FrGaP (space group Immm) by r²SCAN+rVV10 → cell volume V 400.9 Å³, number of formula units Z 4
In3B4P4As3 (space group R3m) by PBEsol → unit cell volume (hexagonal axes) 707.4 Å³, number of formula units Z 3
Bi2Te3 (space group R-3m) by MACE-MPA-0+D3(BJ) (machine-learned potential) → conventional cell volume (hexagonal axes, 15 atoms) 508.2 Å³
Ti4In2CO (space group P-3m1) by HISS → volume of the conventional unit cell (8 atoms) 114.4 Å³, volume per atom 14.30 Å³
Mn5Ga2Si (space group C2/m) by r²SCAN → volume of the conventional unit cell (16 atoms) 206.2 Å³
FeCo3 (space group Pmm2) by PET-OMat-S (machine-learned potential) → conventional cell volume 42.90 Å³, number of formula units Z 1
tetragonal tungsten trioxide (space group P4/nmm) by PBEsol → volume of the unit cell 111.5 Å³, number of atoms in the cell 8
Zr6N (space group P-31m) by r²SCAN → unit cell volume 145.0 Å³, number of atoms in the cell 7
CsKMg2BiSb (space group Aem2) by HSE06 → unit cell volume (48 atoms) 1731 Å³
MgCu4As2 (space group R-3m) by r²SCAN → unit-cell volume (hexagonal axes, 21 atoms) 310.4 Å³
Te15Br2Cl2 (space group P1) by r²SCAN+rVV10 → unit cell volume (19 atoms) 665.9 Å³
HfTiN2O (space group I4mm) by PBEsol → volume of the conventional unit cell 156.2 Å³, number of formula units Z 2
Ta2WRu (space group Fm-3m) by LDA+SOC → volume of the unit cell (Z = 4) 251.2 Å³
Ta2NbSi (space group Ama2) by PET-OMat-S (machine-learned potential) → unit-cell volume (Z = 4) 270.4 Å³, volume per atom 16.90 Å³
Cu2InScO4 (space group P-3m1) by LDA → unit cell volume (Z = 1) 101.9 Å³
Al5NAs3Sb (space group Cm) by PBEsol → cell volume (Z = 2) 412.6 Å³
Fe2CoMn (space group P4/mmm) by MEAM (force field) → cell volume V 47.15 Å³, number of formula units Z 1, volume per atom 11.79 Å³
α-tungsten hexachloride by PBE0 → unit cell volume (hexagonal axes) 741.5 Å³, number of formula units Z 3
hypochlorous acid (space group Cmc2_1) by r²SCAN+rVV10 → unit-cell volume 174.7 Å³, number of formula units Z 4, volume per atom 14.56 Å³
Al2PN (space group I-42d) by r²SCAN → volume of the conventional unit cell 234.4 Å³, number of atoms in the cell 16
YbCuSb2 (space group P4/nmm) by r²SCAN → cell volume (8 atoms) 182.2 Å³
LaPdBi (space group F-43m) by PBE → volume of the conventional unit cell (12 atoms) 336.6 Å³
SiO2 (space group C2) by non-SCC DFTB (tight binding) → unit cell volume (24 atoms) 388.9 Å³, volume per atom 16.21 Å³
Sr2NiWO6 (space group I4/m) by CHGNet 0.3.0+D3(BJ) (machine-learned potential) (remark: not the ground state) → cell volume (Z = 2) 250.4 Å³, volume per atom 12.52 Å³